[r2SCAN+rVV10] SSeSi (Ima2): ∂Eg/∂p = -234 meV/GPa, computed volume deformation potential of the band gap aV = 2.64 eV, computed hydrostatic deformation potential of the lowest direct gap (dE/d ln V) = 1.44 eV, incompressibility K = 11.3 GPa
[r2SCAN] C3Sr2 (Fdd2) (remark: signs depend on the cell's orientation): NLO coefficient d32 = -20.8 pm/V, NLO coefficient d33 = -18.8 pm/V, NLO coefficient d31 = -6.22 pm/V
[r2SCAN] AgCu3F9 (P21/m), (001) surface, ending in 2 F over Ag: Δz of surface F (positive away from the slab center) = -0.10 Å
[PBEsol] Cl6GeSr (Fm-3m): volume = 34.0 Å3/atom
[r2SCAN with HSE06 band edges] tetragonal MoO6Sr2Zn, point defect Tb_Sr (remark: further charges may be stable): photoluminescence linewidth at 300 K for recombination of a valence-band hole with the defect in charge state 0 = 0.59 eV
[r2SCAN] Au3Ge2Sn2 (C2/m): ε2 at 0.5 eV excluding the intraband (Drude) term = 99, ε2 at 0.75 eV excluding the intraband (Drude) term = 95, ε2 at 1 eV excluding the intraband (Drude) term = 71, ε2 at 1.25 eV excluding the intraband (Drude) term = 53, ε2 at 1.5 eV excluding the intraband (Drude) term = 46, ε2 at 2 eV excluding the intraband (Drude) term = 24
[sX-LDA] LaCuF6 (R-3): computed band gap = 5.19 eV
[r2SCAN] Sn (C2/m): mean bond length between the Sn site and its 4 nearest neighbours = 2.848 Å
[r2SCAN+D4] rhombohedral B4C (R-3m): stiffness matrix element C33 = 554 GPa, stiffness matrix element C44 = 156 GPa, stiffness matrix element C66 = 206 GPa
[HSE06] Dy2ErIn3Te6 (C2/m) (remark: 4f levels left out): computed band gap = 0.18 eV
[r2SCAN+U+rVV10] GdGe16O48TaTi14 (R3): modulus of rigidity = 28 GPa, E-modulus = 70 GPa
[r2SCAN] CaIr5Sc4 (P4/mmm): Vzz(Ca) = -1.32 ×10²¹ V/m², ηQ(Ca) = 0.00, unsigned quadrupole coupling constant (QCC) of Ca = 1.30 MHz, max. NQR freq. (Ca) = 0.279 MHz
[HSE06] cubic InP (F-43m), Mg_In–Si_In complex: complex binding energy (isolated defects minus complex) for EF at the VBM = 0.32 eV, complex binding energy (isolated defects minus complex) for EF at midgap = 0.32 eV, complex binding energy (isolated defects minus complex) for EF at the CBM = 0.32 eV, complex binding energy (isolated defects minus complex) for neutral pair from neutral constituents = 1.67 eV
[r2SCAN with spin–orbit coupling] La3SbO3 (C2/m) (remark: The undoped crystal's own electrons and holes change the coefficient by 10 μV/K or more up to 10¹⁸ per cm³ at 900 K, and the second set's often at heavier doping and lower temperature too. Those values hang on the gap, and on giving electrons and holes the same relaxation time. r2SCAN usually makes a gap too narrow. HSE06 gives these bands a gap of 1.26 eV): S_undoped(600 K) = 559 μV K⁻¹, S_undoped(900 K) = 452 μV K⁻¹
[r2SCAN with HSE06 band edges] GeLi4O4 (Cmcm), point defect Ge_i, growth conditions most conducive to defect formation: defect formation energy of the 0 charge state for EF at the valence band edge = 6.37 eV, defect formation energy of the -1 charge state for EF at the valence band edge = 11.13 eV
[r2SCAN+rVV10] Ta2PtS5 (Cmcm): theoretical density = 7.23 g/cm3
[DD-RSH-CAM] ZB AsGa, point defect Cl_i: (+1/-1) charge transition level above the VBM = 1.06 eV, (+1/-1) charge transition level below the CBM = 0.46 eV
[HSE06] CuP2Zr2 (P63/mmc): computed band gap = 0.00 eV
[r2SCAN] AgBaMgSr (Amm2): E_f = -0.13 eV atom⁻¹
[r2SCAN with spin–orbit coupling] hexagonal Cu3P (remark: The undoped crystal's own electrons and holes change the coefficient by 10 μV/K or more up to 10²¹ per cm³ at 300 K, up to 10²¹ at 600 K and up to 10²¹ at 900 K, and the second set's often at heavier doping and lower temperature too. Those values hang on the overlap, and on giving electrons and holes the same relaxation time. r2SCAN can close a real gap): Seebeck tensor component Saa at 300 K without doping = 47 μV K⁻¹, Seebeck tensor component Saa at 600 K without doping = 60 μV K⁻¹, Seebeck tensor component Saa at 900 K without doping = 57 μV K⁻¹, Seebeck coefficient along c at zero doping and T = 300 K = 12 μV K⁻¹, Seebeck coefficient along c at zero doping and T = 600 K = 5 μV K⁻¹, Seebeck coefficient along c at zero doping and T = 900 K = -16 μV K⁻¹
[r2SCAN] Au3EuIn3 (Pmmn): magnetic moment = 0.00 μ_B/atom
[r2SCAN] BaN4NdRe (P21/m): effective mass of electrons = 1.20 m₀
[r2SCAN+rVV10] a-Zn23.2In6.8Sn6.3Si5.9O57.8 (remark: a learned potential made the glass): harmonic specific heat at 100 K = 0.206 J/g·K, harmonic specific heat at 150 K = 0.296 J/g·K, harmonic specific heat at 200 K = 0.366 J/g·K, harmonic specific heat at 250 K = 0.418 J/g·K, harmonic specific heat at 300 K = 0.456 J/g·K, harmonic specific heat at 400 K = 0.507 J/g·K
[r2SCAN] GdPdSn (Pnma): Gd 5d PDOS per atom integrated over occupied states = 2.0, centroid of the occupied Gd 5d PDOS (EF = 0) = -2.31 eV, Gd 4f PDOS per atom integrated over occupied states = 7.1, centroid of the occupied Gd 4f PDOS (EF = 0) = -5.59 eV, Pd 4d PDOS per atom integrated over occupied states = 9.3, centroid of the occupied Pd 4d PDOS (EF = 0) = -3.28 eV